compound & functional & volume of the conventional unit cell (8 atoms) [Å³] & volume per atom [Å³] \\
\hline
zinc-blende SnGe & RPBE & 248.4 & 31.05 \\